First-principles data

- FeCaF5 [P21/c, #14], point defect V_Fe⁰, Fe-rich: r2SCAN+U change of net moment 4 μB